Computed values

We ran r²SCAN on YAu8 in I4/mmm and found that its net magnetic moment is 0.0 μB per atom. We ran PET-OMAD-S (machine-learned potential) on AlB2-type tantalum diboride in P6/mmm (remark: without LO-TO splitting) and found that its highest zone-center phonon frequency is 777 cm⁻¹. We ran r2SCAN+rVV10, from the optical spectrum on SrAu₄Zn in Cmmm (wavelength: 827, thickness: 10) and found that its plasma energy of the free electrons is 6.37 eV. We ran r²SCAN on V₂WO₈ in C2 and found that its volume is 13 Å³ per atom. We ran GGA-PBE on ThCuSi in P6₃/mmc and found that its volume is 20 Å³ per atom. We ran HSE06 on NaLiS in P4/nmm and found that its theoretical least direct gap is 4.28 eV. When PaB₂P₂N₇ in Pmn2₁ is calculated with r²SCAN, the net magnetic moment is 0.0 μB per atom. We ran r2SCAN+U on ZnFe₃O₆ in R3 and found that its formation energy is -1.5 eV per atom. When YVB₄ in Pbam is calculated with r²SCAN, the density is 5.07 g/cm³, the energy above competing phases is -18 meV/atom, the cohesive energy is 6.36 eV/atom and the states at Fermi level is 0.18 per eV per atom. We ran r2SCAN+U on PbSn(BO3)2 in R-3 and found that its volume is 12 Å³ per atom. We ran r2SCAN+U+rVV10 on WMoBr₆ in P-62m and found that its volume is 30 Å³ per atom. We ran PET-OMAD-S (machine-learned potential) on B1 strontium monosulfide (remark: without LO-TO splitting) and found that its highest zone-center phonon frequency is 183 cm⁻¹. In the lab, it shows a zone-centre TO phonon of 194 cm⁻¹ (NaCl type).